Crystal & Symmetry & Theory & Remark & Result \\
\hline
HgMoTe2 & P-6m2 & r²SCAN+rVV10 & - & cell volume V 107.4 Å³; number of formula units Z 1 \\
CaLa$_3$In$_4$ & I4mm & SevenNet-0 (machine-learned potential) & doubtful: it relaxed to a cell whose proportions differ from the given one's by over 8% & cell volume V (Z = 2) 486.6 Å³ \\
ordered Ge$_{0.125}$Si$_{0.875}$C & R3m & GFN1-xTB (tight binding) & - & cell volume V (hexagonal axes) 547.3 Å³; number of atoms in the cell 48; volume per atom 11.40 Å³ \\
MnNiPt$_6$ & I4/mmm & MACE-MPA-0 (machine-learned potential) & - & cell volume V 237.9 Å³; number of atoms in the cell 16 \\
anti-K2NiF4-type Ca$_4$Bi$_2$O & - & mBEEF & - & cell volume V 379.4 Å³; number of atoms in the cell 14 \\
InP$_2$N$_3$ & Cm & LAK & - & cell volume V 176.0 Å³; number of atoms in the cell 12 \\
NaScTi$_2$Se$_2$S$_4$ & C2/m & r²SCAN+rVV10 & - & cell volume V (20 atoms) 451.8 Å³; volume per atom 22.59 Å³ \\
LiPbN & P6$_3$mc & MACE-MPA-0 (machine-learned potential) & doubtful: it relaxed to a cell whose proportions differ from the given one's by over 8% & cell volume V 100.5 Å³; number of atoms in the cell 6 \\